| Compound | Space group | Case | Method | Remark | Result |
|---|---|---|---|---|---|
| Nb₃TeI₇ | P3m1, trigonal | - | r2SCAN + spin-orbit coupling | The undoped crystal's own electrons and holes change the coefficient by 10 μV/K or more up to 10¹⁹ per cm³ at 600 K and up to 10²⁰ at 900 K, and the second set's often at heavier doping and lower temperature too. Those values, of which some even have their sign reversed, hang on the gap, and on giving electrons and holes the same relaxation time. r2SCAN usually makes a gap too narrow. HSE06 gives these bands a gap of 1.08 eV | Seebeck tensor component S_aa at 300 K without doping -126 μV K⁻¹; Seebeck tensor component S_aa at 600 K without doping -136 μV K⁻¹; Seebeck tensor component S_aa at 900 K without doping -85 μV K⁻¹; S_c (undoped, 300 K) -670 μV K⁻¹; S_c (undoped, 600 K) -436 μV K⁻¹; S_c (undoped, 900 K) -324 μV K⁻¹ |
| KBaBi₂MnFe₃O₁₀ | Pmm2, orthorhombic | - | r²SCAN | - | bulk modulus B_0 117 GPa |
| La₂Ir₅B₂ | R3̄m, rhombohedral | - | r²SCAN | - | CIELAB lightness L* 78; colour parameter a* 1; b* 2; metric chroma C*_ab 2 |
| ordered W₀.₅Mo₀.₅Si₁.₇₅Ge₀.₂₅ | I4mm, tetragonal | at a pressure of 1.5 GPa | r²SCAN | - | cell volume per atom 13.5 Å^3/atom |
| ordered RbLiZn₀.₅Cd₀.₅Se₂ | C222, orthorhombic | - | r2SCAN+D3(BJ)-ATM | - | static relative permittivity 9.4 |
| CuAuS₄ | P2/c, monoclinic | - | HSE06 + spin-orbit coupling | - | thermopower of the undoped material at 600 K assuming DOS-proportional scattering 115 μV K⁻¹; thermopower of the undoped material at 900 K assuming DOS-proportional scattering 160 μV K⁻¹ |
| TaAu₂Zn | P4/mmm, tetragonal | - | r²SCAN | - | optical dielectric constant (real part, 633 nm) -6.2; dielectric loss factor ε″ at 633 nm wavelength 9.2 |
| TiVO3 | R-3 | neutral V vacancy, V-rich | r2SCAN+U | - | change in total magnetic moment 1 Bohr magnetons |